Calculated properties

Formula & Symmetry & System & Functional & Remark & Result \\
\hline
LiSr3IrO6(001) & C2/c, #15 & O-terminated, with LiSr beneath, from the bulk band edges & r2SCAN & - & surface electron affinity 3.31 eV \\
Ag2AuAlF6 & C2/m & - & r2SCAN & - & electron effective mass mn* (density of states) 1.3 m₀; effective density of states for electrons at T = 300 K 3.7e+19 cm⁻³; energy separation between the two lowest conduction bands 3.31 eV; mh* 3.7 m₀; hole DOS mass mdh 6.7 m₀; hole effective density of states (Nv) at 300 K 4.4e+20 cm⁻³ \\
MgCd2ZnSe4 & I-4, #82 & In-on-Cd substitution, site 2b at 0 0 0.5, in the growth that favours it most & r2SCAN+rVV10 with HSE06 band edges & - & ΔHf (EF = E_VBM + Eg/2) -0.26 eV \\
Pd2Se3 & Pbcn, #60 & - & HSE06 & - & calculated E_gap 0.00 eV \\
NaFe3O5 & Pnnm, #58 & - & r2SCAN+U & - & maximum integrated spin magnetization within an atomic sphere 3.94 μ_B; mean spin-splitting energy over the uppermost 1 eV of the occupied bands 0.004 eV; splitting between spin-up and spin-down bands averaged over the bottom 1 eV of empty states 0.002 eV; altermagnetic stabilisation energy, min E_other − min EAM 19 meV per magnetic atom \\
CF5NS2 & P-1 & at 4.5 GPa & HSE06+D3 & - & calculated E_gap 4.48 eV \\
Cu2MgSiSe2S2 & Fmm2, #42 & - & r2SCAN & - & effective mass of holes in the a direction 0.70 m₀; mh* (∥ c) 1.3 m₀; effective hole mass parallel to b 1.4 m₀ \\
Mg2MnPd4Sb & R-3m, #166 & - & r2SCAN & - & Sb 5p electron count per atom (filled states) 3.8; EF-referenced center of mass of the occupied Sb 5p partial DOS -4.19 eV \\
Co2InGe & Fm-3m & - & r2SCAN & - & magnetic moment 0.41 μ_B/atom \\
Ba2PoO & P4/nmm, #129 & - & HSE06 & - & calculated E_gap 2.40 eV \\
C13H12N2O5 & P-1, #2 & - & r2SCAN+rVV10 & - & energy spacing of the two uppermost valence bands 0.26 eV \\
BaLaAgSe3 & Cmcm, #63 & - & r2SCAN and r2SCAN+rVV10 & - & highest polar LO phonon frequency 198 1/cm \\
CrAl & Fd-3m & - & r2SCAN shifted to the HSE06 gap & - & long-wavelength limit of the optical refractive index n∞ 4.53; optical permittivity ε_opt 20.5; refractive index at 589 nm 4.76; energy at which direct absorption first reaches 1 per micrometre 1.64 eV; calculated absorption edge offset above Eg 1.46 eV; energy at which direct absorption first reaches 10 per micrometre 1.79 eV \\
BaCo(CO3)2 & P-1, #2 & - & r2SCAN+U & has imaginary modes; without LO-TO splitting & top zone-centre optical mode 1422 1/cm \\
diamond cubic Si & Fd-3m, #227 & complex formed by P at a substitutional site and the O interstitial & HSE06 & - & total spin moment for q = +1 0 μ_B \\
Nb3Pd2 & I4/mmm, #139 & -3% biaxial strain in the (001) plane & PBEsol & - & density of electronic states g(E) within roughly 0.2 eV on either side of the Fermi level 0.721 states/eV per atom; energy difference ΔE with respect to the unstrained lattice 37.88 meV per atom; average in-plane stress (tensile positive) -12.97 GPa \\